Simulation summary

When La3Zn2In3 [Cmcm] is calculated with r2SCAN meta-GGA, the width of hyperbolic range is 0.00 eV and the mean interband ε2 from 800 to 2500 nm is 36. We ran r2SCAN meta-GGA on Ti11Pt4Zn9 [Cmmm] and found that its theoretical band gap is 0.00 eV.